Simulation summary

We ran r2SCAN+U on BaLuCuFeO₅ (P4mm) and found that its electric field gradient V_zz at Fe is -0.31 ×10²¹ V/m² and its (V_xx − V_yy)/V_zz at the Fe site is 0.00.

When the Mo-Cr-Ni-Ru compound MoCrNiRu (Pmmm) is calculated with r2SCAN, the electric field gradient V_zz at Mo is -1.07 ×10²¹ V/m², the (V_xx − V_yy)/V_zz at the Mo site is 0.82, the magnitude of e²qQ/h at the Mo site is 0.570 MHz, the highest nuclear quadrupole resonance frequency of molybdenum is 0.155 MHz, the electric field gradient V_zz at Cr is 1.15 ×10²¹ V/m² and the (V_xx − V_yy)/V_zz at the Cr site is 0.55.

We ran r2SCAN on Nb5Rh4Pd (P4/mmm) and found that its electric field gradient V_zz at Pd is -1.59 ×10²¹ V/m², its (V_xx − V_yy)/V_zz at the Pd site is 0.00, its magnitude of e²qQ/h at the Pd site is 25.3 MHz and its highest nuclear quadrupole resonance frequency of palladium is 7.60 MHz.

When the Hf-Mo-Cr compound HfMoCr₄ (F4̄3m) is calculated with r2SCAN, the electric field gradient V_zz at Hf is 0.00 ×10²¹ V/m², the electric field gradient V_zz at Mo is 0.00 ×10²¹ V/m², the electric field gradient V_zz at Cr is -2.37 ×10²¹ V/m², the (V_xx − V_yy)/V_zz at the Cr site is 0.00, the magnitude of e²qQ/h at the Cr site is 8.58 MHz and the highest nuclear quadrupole resonance frequency of chromium is 4.29 MHz.

When Sr3AlGe3 (C2/m) is calculated with r2SCAN, the electric field gradient V_zz at Al is 0.52 ×10²¹ V/m², the (V_xx − V_yy)/V_zz at the Al site is 0.85, the magnitude of e²qQ/h at the Al site is 1.85 MHz and the highest nuclear quadrupole resonance frequency of aluminum is 0.502 MHz.

We ran r2SCAN on the Ni-Ir-Ga compound Ni₉IrGa₂ (P4/mmm) and found that its electric field gradient V_zz at Ga is 0.02 ×10²¹ V/m².

When La₂Ag₅Cl₁₂ (lanthanum silver chloride) (P1̄) is calculated with r2SCAN+rVV10, the electric field gradient V_zz at La is -8.18 ×10²¹ V/m², the (V_xx − V_yy)/V_zz at the La site is 0.43, the magnitude of e²qQ/h at the La site is 40.7 MHz and the highest nuclear quadrupole resonance frequency of lanthanum is 8.56 MHz.

We ran r2SCAN on Ta3Fe (P4/mmm) and found that its electric field gradient V_zz at Fe is -4.02 ×10²¹ V/m² and its (V_xx − V_yy)/V_zz at the Fe site is 0.00.

When Ba₄GeBi₄ (P4₂/nmc) is calculated with r2SCAN+rVV10, the electric field gradient V_zz at Ba is -3.47 ×10²¹ V/m², the (V_xx − V_yy)/V_zz at the Ba site is 0.78, the magnitude of e²qQ/h at the Ba site is 19.8 MHz, the highest nuclear quadrupole resonance frequency of barium is 10.9 MHz, the electric field gradient V_zz at Ge is -0.27 ×10²¹ V/m² and the (V_xx − V_yy)/V_zz at the Ge site is 0.00.

We ran r2SCAN+rVV10 on C₁₂H₁₂N₂O₂S₂Zn (Fdd2) and found that its electric field gradient V_zz at N is -3.75 ×10²¹ V/m², its (V_xx − V_yy)/V_zz at the N site is 0.20, its magnitude of e²qQ/h at the N site is 1.85 MHz, its highest nuclear quadrupole resonance frequency of nitrogen is 1.48 MHz, its electric field gradient V_zz at Zn is -6.46 ×10²¹ V/m² and its (V_xx − V_yy)/V_zz at the Zn site is 0.76.

When TiAgZn4 (P6/mmm) is calculated with r2SCAN, the electric field gradient V_zz at Ti is -3.21 ×10²¹ V/m², the (V_xx − V_yy)/V_zz at the Ti site is 0.00, the magnitude of e²qQ/h at the Ti site is 19.2 MHz, the highest nuclear quadrupole resonance frequency of titanium is 4.11 MHz, the electric field gradient V_zz at Ag is -8.36 ×10²¹ V/m² and the (V_xx − V_yy)/V_zz at the Ag site is 0.00.

We ran r2SCAN on the Ag-Zn-Al compound AgZn₂Al (Pmmm) and found that its electric field gradient V_zz at Ag is -2.28 ×10²¹ V/m², its (V_xx − V_yy)/V_zz at the Ag site is 0.26, its electric field gradient V_zz at Zn is 1.89 ×10²¹ V/m², its (V_xx − V_yy)/V_zz at the Zn site is 0.77, its magnitude of e²qQ/h at the Zn site is 5.58 MHz and its highest nuclear quadrupole resonance frequency of zinc is 1.53 MHz.

When Sr₂ZnRhO₆ (strontium zinc rhodium oxide) (P2₁/c) is calculated with r2SCAN, the electric field gradient V_zz at Sr is -3.43 ×10²¹ V/m², the (V_xx − V_yy)/V_zz at the Sr site is 0.80, the magnitude of e²qQ/h at the Sr site is 25.3 MHz, the highest nuclear quadrupole resonance frequency of strontium is 3.99 MHz, the electric field gradient V_zz at Zn is 0.30 ×10²¹ V/m² and the (V_xx − V_yy)/V_zz at the Zn site is 0.06.

We ran r2SCAN+rVV10 on SrFeZnP (strontium iron zinc phosphide) (P4/nmm) and found that its electric field gradient V_zz at Sr is -5.99 ×10²¹ V/m², its (V_xx − V_yy)/V_zz at the Sr site is 0.10, its magnitude of e²qQ/h at the Sr site is 44.2 MHz, its highest nuclear quadrupole resonance frequency of strontium is 7.36 MHz, its electric field gradient V_zz at Fe is -0.81 ×10²¹ V/m² and its (V_xx − V_yy)/V_zz at the Fe site is 0.94.

When Ag₂Au₃Ge (silver gold germanide) (P2₁/m) is calculated with r2SCAN, the electric field gradient V_zz at Ge is 4.26 ×10²¹ V/m², the (V_xx − V_yy)/V_zz at the Ge site is 0.13, the magnitude of e²qQ/h at the Ge site is 20.2 MHz and the highest nuclear quadrupole resonance frequency of germanium is 3.36 MHz.

When CaNb₂N₄ (calcium niobium nitride) (Cmcm) is calculated with r2SCAN, the electric field gradient V_zz at Ca is 2.70 ×10²¹ V/m², the (V_xx − V_yy)/V_zz at the Ca site is 0.55, the magnitude of e²qQ/h at the Ca site is 2.66 MHz, the highest nuclear quadrupole resonance frequency of calcium is 0.552 MHz, the electric field gradient V_zz at Nb is 3.41 ×10²¹ V/m² and the (V_xx − V_yy)/V_zz at the Nb site is 0.22.

When Zr₄C₂SbP (P6̄m2) is calculated with r2SCAN, the electric field gradient V_zz at C is 0.16 ×10²¹ V/m², the (V_xx − V_yy)/V_zz at the C site is 0.00, the electric field gradient V_zz at Sb is -25.0 ×10²¹ V/m², the (V_xx − V_yy)/V_zz at the Sb site is 0.00, the magnitude of e²qQ/h at the Sb site is 328 MHz and the highest nuclear quadrupole resonance frequency of antimony is 98.5 MHz.

When Zr₃PdO (zirconium palladium oxide) (Cmcm) is calculated with r2SCAN, the electric field gradient V_zz at O is -0.86 ×10²¹ V/m², the (V_xx − V_yy)/V_zz at the O site is 0.22, the magnitude of e²qQ/h at the O site is 0.535 MHz and the highest nuclear quadrupole resonance frequency of oxygen is 0.159 MHz.

When NdVGe₃ (neodymium vanadium germanide) (P6₃/mmc) is calculated with r2SCAN, the electric field gradient V_zz at V is -0.92 ×10²¹ V/m², the (V_xx − V_yy)/V_zz at the V site is 0.00, the magnitude of e²qQ/h at the V site is 1.16 MHz, the highest nuclear quadrupole resonance frequency of vanadium is 0.249 MHz, the electric field gradient V_zz at Ge is 2.74 ×10²¹ V/m² and the (V_xx − V_yy)/V_zz at the Ge site is 0.39.

We ran r2SCAN+U on α-BaV₂(P₂O₇)₂ and found that its electric field gradient V_zz at Ba is 9.85 ×10²¹ V/m², its (V_xx − V_yy)/V_zz at the Ba site is 0.43, its magnitude of e²qQ/h at the Ba site is 56.2 MHz and its highest nuclear quadrupole resonance frequency of barium is 29.0 MHz.

When the Ni-Ir compound Ni₃Ir (Pm3̄m) is calculated with r2SCAN, the electric field gradient V_zz at Ni is 2.23 ×10²¹ V/m², the (V_xx − V_yy)/V_zz at the Ni site is 0.00, the magnitude of e²qQ/h at the Ni site is 8.75 MHz, the highest nuclear quadrupole resonance frequency of nickel is 4.37 MHz and the electric field gradient V_zz at Ir is 0.00 ×10²¹ V/m².

When TmScO₂Se (P2₁/m) is calculated with r2SCAN, the electric field gradient V_zz at Sc is 3.95 ×10²¹ V/m², the (V_xx − V_yy)/V_zz at the Sc site is 0.56, the magnitude of e²qQ/h at the Sc site is 21.0 MHz, the highest nuclear quadrupole resonance frequency of scandium is 4.35 MHz, the electric field gradient V_zz at Se is 4.27 ×10²¹ V/m² and the (V_xx − V_yy)/V_zz at the Se site is 0.71.

We ran r2SCAN+rVV10 on CaPu2Br6 (C2/m) and found that its electric field gradient V_zz at Ca is 1.26 ×10²¹ V/m², its (V_xx − V_yy)/V_zz at the Ca site is 0.66, its magnitude of e²qQ/h at the Ca site is 1.24 MHz and its highest nuclear quadrupole resonance frequency of calcium is 0.254 MHz.

We ran r2SCAN+U on Cs2Np3O8(SeO3)2 (P-1) and found that its electric field gradient V_zz at Cs is -6.62 ×10²¹ V/m², its (V_xx − V_yy)/V_zz at the Cs site is 0.66, its magnitude of e²qQ/h at the Cs site is 0.549 MHz, its highest nuclear quadrupole resonance frequency of cesium is 0.112 MHz, its electric field gradient V_zz at Se is -35.4 ×10²¹ V/m² and its (V_xx − V_yy)/V_zz at the Se site is 0.11.